NbPtS2TeSe (No. 1)
functional: LDA
remark: doubtful: it includes the strain energy of another functional's geometry
relative energy taking the P1 atomic ordering with 80% unlike-species pairs as zero: 19.00 meV/atom